First-principles data

Crystal & Symmetry & Method & Result \\
\hline
ScMnRh2 & P4/mmm & r²SCAN & Im ε$_{inter}$ at ħω = 0.5 eV 28; Im ε$_{inter}$ at ħω = 0.75 eV 38; Im ε$_{inter}$ at ħω = 1 eV 38; Im ε$_{inter}$ at ħω = 1.25 eV 27; Im ε$_{inter}$ at ħω = 1.5 eV 22; Im ε$_{inter}$ at ħω = 2 eV 16 \\
Mg$_{14}$GaSb & P-6m2 & r²SCAN & Im ε$_{inter}$ at ħω = 3 eV 5.2; Im ε$_{inter}$ at ħω = 5 eV 1.0 \\
Zr$_3$CN$_2$ & Immm & r²SCAN & Im ε$_{inter}$ at ħω = 0.5 eV 44; Im ε$_{inter}$ at ħω = 0.75 eV 11; Im ε$_{inter}$ at ħω = 1 eV 12; Im ε$_{inter}$ at ħω = 1.25 eV 4.5; Im ε$_{inter}$ at ħω = 1.5 eV 2.2; Im ε$_{inter}$ at ħω = 2 eV 1.8 \\
AgSc2InTe4 & Cmcm & r²SCAN+rVV10 & Im ε$_{inter}$ at ħω = 0.5 eV 1.6; Im ε$_{inter}$ at ħω = 0.75 eV 2.2; Im ε$_{inter}$ at ħω = 1 eV 4.8; Im ε$_{inter}$ at ħω = 1.25 eV 6.2; Im ε$_{inter}$ at ħω = 1.5 eV 6.9; Im ε$_{inter}$ at ħω = 2 eV 17 \\
Ti$_4$V$_2$Mo & R-3m & r²SCAN & Im ε$_{inter}$ at ħω = 0.5 eV 115; Im ε$_{inter}$ at ħω = 0.75 eV 72; Im ε$_{inter}$ at ħω = 1 eV 56; Im ε$_{inter}$ at ħω = 1.25 eV 42; Im ε$_{inter}$ at ħω = 1.5 eV 32; Im ε$_{inter}$ at ħω = 2 eV 19 \\
TaCoZn$_2$ & P4mm & r²SCAN & Im ε$_{inter}$ at ħω = 0.5 eV 29; Im ε$_{inter}$ at ħω = 0.75 eV 41; Im ε$_{inter}$ at ħω = 1 eV 40; Im ε$_{inter}$ at ħω = 1.25 eV 31; Im ε$_{inter}$ at ħω = 1.5 eV 24; Im ε$_{inter}$ at ħω = 2 eV 22 \\
Ca$_3$Au$_4$Sb$_2$ & C2/m & r²SCAN & Im ε$_{inter}$ at ħω = 3 eV 8.9; Im ε$_{inter}$ at ħω = 5 eV 6.9 \\
Mg$_3$IrAl$_3$Si$_2$ & P-62m & r²SCAN & Im ε$_{inter}$ at ħω = 0.5 eV 10; Im ε$_{inter}$ at ħω = 0.75 eV 13; Im ε$_{inter}$ at ħω = 1 eV 22; Im ε$_{inter}$ at ħω = 1.25 eV 23; Im ε$_{inter}$ at ħω = 1.5 eV 13; Im ε$_{inter}$ at ħω = 2 eV 21 \\